First-principles data

We ran PBEsol on BaNiGa$_2$ (R$\bar{3}$m) and found that its heat of formation is -0.41 eV per atom.
We ran r2SCAN on La$_2$NiGa$_6$ (Fm$\bar{3}$m) and found that its gallium 4s occupation number per atom is 1.1, its occupied Ga 4s band center relative to the Fermi level is -6.10 eV, its gallium 4p occupation number per atom is 2.0 and its occupied Ga 4p band center relative to the Fermi level is -2.98 eV.
We ran r2SCAN+rVV10 on HgZnSe$_2$ (R3m) and found that its energy above the convex hull is 43 meV per atom, its cohesive energy is 2.46 eV per atom, its mass density is 6.89 g cm⁻³ and its formation energy per atom including spin-orbit coupling is -0.506 eV per atom.
We ran r2SCAN on Sr$_2$CuGe$_2$Si (Fmmm) and found that its calculated VBM–CBM gap is 0.00 eV.
We ran a dielectric-dependent hybrid + SOC on the β-(Al$_x$Ga$_{1-x}$)$_2$O$_3$ (x = 0.125)–β-Al$_{0.25}$In$_{0.25}$Ga$_{1.5}$O$_3$ heterointerface, coherently strained to (001)-oriented β-Al$_{0.25}$Ga$_{1.75}$O$_3$ (remark: this method failed a lab check: barrier for holes) and found that its valence band step from β-Al$_{0.25}$In$_{0.25}$Ga$_{1.5}$O$_3$ to β-Al$_{0.25}$Ga$_{1.75}$O$_3$ is 0.001 eV.
When YAg2In (Fm-3m) is calculated with r2SCAN, the 11 component of the elastic stiffness tensor in Voigt notation is 102 GPa, the 12 component of the elastic stiffness tensor in Voigt notation is 77.3 GPa and the 44 component of the elastic stiffness tensor in Voigt notation is 44.9 GPa.
We ran rev-vdW-DF2 on Zr$_2$TiS$_3$Se$_3$ (R3) (uniaxial strain ∥ [11$\bar{2}$0]: +0.5%) (remark: doubtful: the gap is so narrow that the bands may be crossed or inverted) and found that its calculated minimum direct band gap is 0.626 eV.
We ran PBEsol on Pd4Ag5 (Immm) (-1.5% biaxial strain in the (100) plane) and found that its volume per atom is 15.4 Å³ per atom.
We ran r2SCAN on YMg$_2$Al (P4/mmm) and found that its shear modulus is 31.3 GPa, its modulus of elasticity is 78.5 GPa, its Poisson ratio (ν) is 0.25, its mass density is 2.98 g cm⁻³, its bulk modulus under hydrostatic loading is 53.1 GPa and its universal anisotropic index is 4.4.
When LiCoInF$_6$ (P4$_2$nm) is calculated with r2SCAN+U, the DOS effective mass m$_d$* of the conduction band is 0.59 m₀, the N$_c$ at room temperature is 1.1e+19 cm⁻³, the energy of the next same-spin conduction band above the lowest conduction band is 0.46 eV, the density of states effective mass of holes is 31 m₀, the valence band effective density of states N$_v$ at room temperature is 4.3e+21 cm⁻³ and the E(VB) − E(VB−1) in the spin channel of the valence-band maximum is 0.00 eV.
When baria (BaO) (P6$_3$/mmc) is calculated with HSE06, the calculated VBM–CBM gap is 3.49 eV. When BaO (rocksalt, Fm-3m) is measured, the band gap is 4.0 eV.
We ran r2SCAN+rVV10 with HSE06 band edges on a F dopant on an O site in AgVO$_3$·H$_2$O (Pnma) (Wyckoff position 4c at (0.45, 0.25, 0.84)) (remark: further charges may be stable) and found that its number of unpaired spins in charge state +1 is 0.00 and its number of unpaired spins in charge state 0 is 1.
When MgZn4S5 (P3m1) is calculated with HSE06, the calculated smallest direct band-gap energy E$_g$,dir is 3.45 eV.
We ran r2SCAN on thallium(I) dihydrogen phosphite (TlH$_2$PO$_3$) (Pna2$_1$) and found that its specific heat at constant volume at 298 K is 0.348 J g⁻¹ K⁻¹.
When amorphous In46Ga28Zn20Zr6 oxide is calculated with r2SCAN+rVV10 (remark: a learned potential made the glass; this method failed its lab check; its conductivities tend to be low), the Allen-Feldman thermal conductivity at room temperature is 0.797 W/m·K and the coefficient of thermal diffusivity at room temperature is 0.314 mm²/s.
When AuSeO$_3$ (P$\bar{1}$) is calculated with r2SCAN with independent particles and HSE06's gap, at long wavelengths, the independent-particle birefringence Δn in the long-wavelength limit is 0.315 and the long-wavelength refractive index (IPA) is 2.13.
When Fr$_2$Al$_2$Sb$_2$O$_7$ (P$\bar{3}$m1) is calculated with r2SCAN + SOC, the spin splitting ΔE$_{VB}$ is 0.00 meV, the valence-band spin-splitting coefficient α is 0.00 eV Å, the conduction-band spin splitting is 0.00 meV and the coefficient α of the linear-in-k spin splitting in the conduction band is 0.00 eV Å.
When CsCaHgBr$_5$ (C2/c) is calculated with r2SCAN+rVV10, the calculated smallest direct band-gap energy E$_g$,dir is 2.84 eV and the calculated band gap with SOC is 2.72 eV.
When amorphous Sb22Si11Te58.3S8.7 is calculated with r2SCAN+D3 (remark: a learned potential made the glass), the E$_{form}$ is -0.066 eV per atom.
When BaSrMnO$_4$ (I4mm) is calculated with r2SCAN+U and HSE06, the electronic dielectric constant is 5.23, the lattice contribution to the static dielectric constant is 27.9, the n is 2.29, the optical anisotropy Δn is 0.123, the reflectivity below the band gap is 0.153 and the electronic polarizability volume is 13.5 Å³ per formula unit.
When Y$_2$Hg$_9$Ge$_4$F$_{24}$ (P$\bar{3}$) is calculated with r2SCAN+D4, the heat of formation is -2.42 eV per atom.
We ran r2SCAN+rVV10 on CrCdAlF$_6$ (P312) (remark: doubtful: it relaxed to a cell whose proportions differ from the given one's by over 8%) and found that its heat of formation is -2.43 eV per atom.
When SrFeN$_3$ (Cmcm) is calculated with HSE06, the calculated smallest direct band-gap energy E$_g$,dir is 1.64 eV.
We ran r2SCAN on KHf2(PO4)3 (R-3c) and found that its energy above the convex hull is 0.0 meV per atom, its cohesive energy is 6.21 eV per atom, its mass density is 4.30 g cm⁻³ and its formation energy per atom including spin-orbit coupling is -2.999 eV per atom. Experimentally, KHf2(PO4)3 (R-3c) has a density of 4.4 g/cm³ (single crystal, directly measured density).